Cr2Co3Ni3 (No. 47) by r²SCAN → reflectance at 450 nm 66 %, reflectance at 550 nm 70 %, reflectance at 633 nm 69 %, reflectance at 650 nm 68 %
Y3CoGa3Sn2 (No. 189) by r²SCAN → reflectance at 450 nm 54 %, reflectance at 550 nm 52 %, reflectance at 633 nm 52 %, reflectance at 650 nm 52 %
Pb2As2Po5 (P-3m1) by r2SCAN+rVV10 → reflectance at 450 nm 83 %, reflectance at 550 nm 85 %, reflectance at 633 nm 86 %, reflectance at 650 nm 86 %
TiNbAuGa (No. 47) by r²SCAN → reflectance at 450 nm 47 %, reflectance at 550 nm 47 %, reflectance at 633 nm 52 %, reflectance at 650 nm 53 %
CrCoNiRh (No. 47) by r²SCAN → reflectance at 450 nm 71 %, reflectance at 550 nm 69 %, reflectance at 633 nm 68 %, reflectance at 650 nm 68 %
Sc2PdCuGa4 (No. 38) by r²SCAN → reflectance at 450 nm 51 %, reflectance at 550 nm 54 %, reflectance at 633 nm 56 %, reflectance at 650 nm 56 %
Ba2InGa3Sn4 (No. 115) by r²SCAN → reflectance at 450 nm 63 %, reflectance at 550 nm 61 %, reflectance at 633 nm 58 %, reflectance at 650 nm 58 %
Ag7Te2S2 (No. 12) by r²SCAN → reflectance at 450 nm 32 %, reflectance at 550 nm 28 %, reflectance at 633 nm 27 %, reflectance at 650 nm 27 %
RhGaSb (F-43m) by r²SCAN → reflectance at 450 nm 53 %, reflectance at 550 nm 50 %, reflectance at 633 nm 48 %, reflectance at 650 nm 49 %
La2YZrAs4 (No. 10) by r2SCAN+rVV10 → reflectance at 450 nm 37 %, reflectance at 550 nm 39 %, reflectance at 633 nm 38 %, reflectance at 650 nm 38 %
Y4Zn2GaAl (No. 166) by r²SCAN → reflectance at 450 nm 54 %, reflectance at 550 nm 57 %, reflectance at 633 nm 55 %, reflectance at 650 nm 55 %
Pd3AgZn4 (No. 47) by r²SCAN → reflectance at 450 nm 50 %, reflectance at 550 nm 63 %, reflectance at 633 nm 76 %, reflectance at 650 nm 78 %
RhIrPd (P-3m1) by r²SCAN → reflectance at 450 nm 76 %, reflectance at 550 nm 78 %, reflectance at 633 nm 79 %, reflectance at 650 nm 80 %
CrN (I41md) by r²SCAN → reflectance at 450 nm 47 %, reflectance at 550 nm 50 %, reflectance at 633 nm 49 %, reflectance at 650 nm 49 %
Zr2Mo3Si4 (No. 14) by r²SCAN → reflectance at 450 nm 45 %, reflectance at 550 nm 49 %, reflectance at 633 nm 54 %, reflectance at 650 nm 55 %
Sc2Ir5InSi2 (No. 127) by r²SCAN → reflectance at 450 nm 45 %, reflectance at 550 nm 52 %, reflectance at 633 nm 56 %, reflectance at 650 nm 56 %